DFT results

Compound; Space group; Theory; Result
C4MoTi2V; C2/m; PBEsol; unit cell volume (16 atoms) 154.0 Å³
SeSr; P63/mmc; PBEsol; volume of the unit cell (Z = 2) 119.7 Å³
pyrite-type Bi2Pt; -; HSE06; "unit cell volume 305.0 Å³; number of formula units Z 4"
BaLaPSe; R3m; B3PW91; "unit cell volume (hexagonal axes) 383.3 Å³; number of atoms in the cell 12"